| Formula | Space group | Functional | Remark | ΔE_f [eV atom⁻¹] |
|---|---|---|---|---|
| orthorhombic Li2SnGeTe4 | Fmm2 | HSE06 | - | -0.5 |
| tetragonal CuCo3Al2 | P4/mmm | r²SCAN | doubtful: it relaxed to a cell whose proportions differ from the given one's by over 8% | -0.2 |
| hexagonal MoRuGe | P-6m2 | RPA@r²SCAN | - | -0.2 |
| Cu2ZrBr6 | R-3 | r²SCAN+rVV10 | - | -1.0 |
| monoclinic BaSnS2 | Pm | r²SCAN | - | -1.5 |
| Sc2IrNi | Fm-3m | PBEsol | - | -0.8 |
| rhombohedral Al3WO6 | R32 | r²SCAN | - | -2.7 |
| monoclinic AuSbO4 | Cc | r²SCAN | - | -0.8 |
| V3Cr3Mn2 | Pmmm | r²SCAN | - | -0.1 |
| TaMn | Pm-3m | r²SCAN | - | -0.1 |
| rhombohedral Ba2NiRh | R3m | r²SCAN | - | -0.2 |
| orthorhombic AgSbSe | Pnma | HSE06 | doubtful: it includes the strain energy of another functional's geometry | -0.2 |
| orthorhombic ScIn2Ga2N5 | Imm2 | HSE06 | - | -0.5 |
| Ag16Mg7SnGe8Se32 | P1 | HSEsol | - | -0.5 |
| tetragonal MgHgZn2Se4 | I-42m | r²SCAN | - | -0.8 |
| monoclinic Ag4Sn | P2_1/m | r²SCAN+rVV10 | - | 0.0 |
| orthorhombic Pt5Au3 | Pmmm | r²SCAN | - | 0.1 |
| monoclinic K4GeO3(NH2)2 | P2_1/c | r²SCAN | - | -1.1 |
| monoclinic Fe21Al9O40 | C2 | r²SCAN+U | - | -2.1 |
| monoclinic C8H8OS2 | P2_1 | r²SCAN+rVV10 | - | -0.1 |
| Mo3Mn3Ir3SiGe2 | Imm2 | r²SCAN+rVV10 | doubtful | -0.3 |
| orthorhombic Ir2NiCuAl4 | Amm2 | PET-OMat-S (machine-learned potential) | - | -0.7 |
| olivine-type Mg2SiS4 | Pnma | r²SCAN+rVV10 | - | -1.3 |
| orthorhombic Sc3Ni4Si4 | Immm | r²SCAN | - | -0.9 |